crystal, space group, method, result
CaLa3Zn2, Pmc21, r2SCAN, ε1 at 633 nm -8.7; ε″(633 nm) 22
InGeTe3, "P2_1/m, #11", r2SCAN+rVV10, "resistivity × MFP, worst axis 82.5 ×10⁻¹⁶ Ω m²"
rhombohedral B(11-20) covered by tetragonal BaTiO3(110), -, r2SCAN+rVV10, W_sep 1.87 J/m^2; closest atomic contact across the interface 1.42 angstrom; interface dipole potential step ΔV -1.06 eV
Sr2RuSbO6, "P2_1/c, #14", r2SCAN, formation energy -2.14 eV per atom